Calculated properties

vacancy-ordered double perovskite Cs<sub>2</sub>TeBr<sub>6</sub> by HSE => unit-cell volume 1444 Å³, number of atoms in the cell 36
Pb<sub>2</sub>AlTaO<sub>6</sub> in P4/mmm by SevenNet-l3i5+D3(BJ) (machine-learned potential) => volume of the unit cell (Z = 1) 123.6 Å³, volume per atom 12.36 Å³
Y<sub>3</sub>Au<sub>2</sub>Ag<sub>3</sub> in P-62m by SG4 => unit-cell volume 175.3 Å³, number of atoms in the cell 8
Hf<sub>3</sub>Ta<sub>2</sub>Se<sub>9</sub>Te in P3m1 by r2SCAN+rVV10 => unit-cell volume 366.8 Å³, number of atoms in the cell 15, volume per atom 24.45 Å³
Ag<sub>4</sub>TeS<sub>4</sub> in I4/m by r²SCAN => unit cell volume (Z = 2) 427.9 Å³, volume per atom 23.77 Å³
YScZn in I4mm by r²SCAN => unit cell volume (Z = 2) 140.8 Å³
Na<sub>2</sub>GaF<sub>5</sub> in Cmcm by r²SCAN => volume of the conventional unit cell (32 atoms) 457.9 Å³
Cs<sub>3</sub>LaSc<sub>2</sub>S<sub>6</sub> in Cm by r2SCAN+rVV10 => unit cell volume 665.7 Å³, number of atoms in the cell 24, volume per atom 27.74 Å³
CoCu in P-6m2 by MEAM (force field) => unit cell volume (Z = 4) 91.84 Å³
Ba<sub>2</sub>LaInO<sub>5</sub> in Cmc2<sub>1</sub> by r²SCAN => unit cell volume 631.8 Å³, number of atoms in the cell 36
ZrIr<sub>2</sub>Zn in P4/mmm by r²SCAN => unit cell volume (Z = 1) 62.00 Å³
LaCoIn in Pnma by r²SCAN => volume of the unit cell 277.4 Å³, number of atoms in the cell 12
TaNb2C2 in C2/m by HSE => cell volume (Z = 2) 127.2 Å³
Mg<sub>3</sub>Zn<sub>3</sub>Se<sub>5</sub>Te in P3m1 by SevenNet-l3i5 (machine-learned potential) => cell volume (12 atoms) 317.7 Å³, volume per atom 26.47 Å³
Ga<sub>6</sub>P<sub>4</sub>SbAs in Pm by MACE-MPA-0 (machine-learned potential) => unit cell volume (12 atoms) 271.7 Å³
Na<sub>8</sub>Pd<sub>9</sub>Pb<sub>3</sub> in R-3m by GGA-PBE => cell volume V (hexagonal axes, 60 atoms) 1282 Å³
Zr3InS in Cmcm by r²SCAN => conventional cell volume (Z = 4) 422.6 Å³
ordered GeS<sub>0.2</sub>Se<sub>0.4</sub>Te<sub>0.4</sub> in Imm2 by revPBE => volume of the conventional unit cell 526.1 Å³, number of atoms in the cell 20
Mg<sub>2</sub>NbN<sub>3</sub> in C2/m by r2SCAN+D3(BJ)-ATM => cell volume (Z = 4) 247.8 Å³
Ba<sub>2</sub>PtBi in Fm-3m by r²SCAN => unit cell volume (Z = 4) 547.0 Å³, volume per atom 34.19 Å³
Ba2La3As4 in R-3m by r²SCAN => unit-cell volume (hexagonal axes, Z = 3) 987.7 Å³
PrGdH<sub>2</sub>Br<sub>4</sub> in P-6m2 by r2SCAN+rVV10 => unit-cell volume 188.5 Å³, number of formula units Z 1, volume per atom 23.56 Å³
ThNi<sub>2</sub> in P6/mmm by DFT-LDA => unit cell volume 51.34 Å³, number of formula units Z 1
L21 ScPt<sub>2</sub>Sn by GGA-PBE => unit cell volume 290.2 Å³, number of formula units Z 4
ordered InP<sub>0.5</sub>As<sub>0.25</sub>Sb<sub>0.25</sub> in P3m1 by r2SCANh+SOC => unit cell volume 227.3 Å³, number of atoms in the cell 8
BaPtRuGe<sub>2</sub> in I-4m2 by GGA-PBEsol => conventional cell volume (10 atoms) 208.3 Å³, volume per atom 20.83 Å³
C<sub>4</sub>H<sub>8</sub>N<sub>4</sub> in P2<sub>1</sub>/c by r2SCAN+rVV10 => unit cell volume (64 atoms) 531.8 Å³
MgCuGaSe<sub>3</sub> in Cm by PET-MAD-S 1.6 (machine-learned potential) => conventional cell volume (12 atoms) 280.3 Å³, volume per atom 23.36 Å³
PdAuBi3 in P21/m by r²SCAN => volume of the unit cell 516.8 Å³, number of formula units Z 4
ordered Mg<sub>0.75</sub>Zn<sub>0.25</sub>ZrBi in I4mm by r2SCAN+SOC => unit cell volume (24 atoms) 578.2 Å³
Na<sub>3</sub>TcO<sub>4</sub> in Pmn2<sub>1</sub> by r²SCAN => unit cell volume (16 atoms) 228.3 Å³
CdMg<sub>3</sub>Te<sub>4</sub> in Amm2 by PET-OMAD-S+D3(BJ) (machine-learned potential) => unit cell volume 538.7 Å³, number of formula units Z 2